{"compound": "GdScO2", "space_group": "R-3m", "system": "external pressure of 12 GPa", "method": "DFT-PBEsol", "lowest zone-centre optic mode frequency (negative when imaginary) [cm-1]": 124.1}
{"compound": "ordered Na2AuP0.5Sb0.5", "space_group": "Amm2", "method": "PET-OMat-S (machine-learned potential)", "lowest zone-centre optic mode frequency (negative when imaginary) [cm-1]": 34.92}
{"compound": "SnSTe", "space_group": "C2/m", "method": "rev-vdW-DF2", "lowest zone-centre optic mode frequency (negative when imaginary) [cm-1]": 52.02}
{"compound": "Nb2SnS2Se4", "space_group": "P3m1", "method": "r²SCAN+D3(BJ)", "lowest zone-centre optic mode frequency (negative when imaginary) [cm-1]": 22.88}
{"compound": "NbWB", "space_group": "Cmcm", "method": "DFT-HSE06", "lowest zone-centre optic mode frequency (negative when imaginary) [cm-1]": 150.7}
{"compound": "Hf10PbSi", "space_group": "C2/m", "method": "DFT-PBEsol", "lowest zone-centre optic mode frequency (negative when imaginary) [cm-1]": 38.44}
{"compound": "ordered K0.5Li0.5CuBr2", "space_group": "I222", "system": "-0.5% strain applied along the [010] axis", "method": "HISS", "lowest zone-centre optic mode frequency (negative when imaginary) [cm-1]": 31.79}
{"compound": "ordered Cd0.5Zn0.5Se0.5Te0.5", "space_group": "I212121", "system": "external pressure of 2 GPa", "method": "CHGNet 0.3.0+D3(BJ) (machine-learned potential)", "remark": "doubtful: it relaxed to a cell whose proportions differ from the given one's by over 8%", "lowest zone-centre optic mode frequency (negative when imaginary) [cm-1]": 11.15}
{"compound": "Sn2PtS6", "space_group": "P-3m1", "system": "on the lattice of Sn2PtSe6", "method": "rVV10", "lowest zone-centre optic mode frequency (negative when imaginary) [cm-1]": 14.97}
{"compound": "SnSSe", "space_group": "Cc", "method": "DFT-r2SCAN", "lowest zone-centre optic mode frequency (negative when imaginary) [cm-1]": 52.73, "mean phonon thermal conductivity κph at a temperature of 300 K [W/(m·K)]": 1.984, "average κL at room temperature (isotopically pure) [W/(m·K)]": 2.016}
{"compound": "RbNa2Sc3Te6", "space_group": "Cm", "method": "PET-OMAD-S (machine-learned potential)", "lowest zone-centre optic mode frequency (negative when imaginary) [cm-1]": 60.69}
{"compound": "MoMn5", "space_group": "C2/m", "method": "PET-OMat-S (machine-learned potential)", "lowest zone-centre optic mode frequency (negative when imaginary) [cm-1]": 123.6}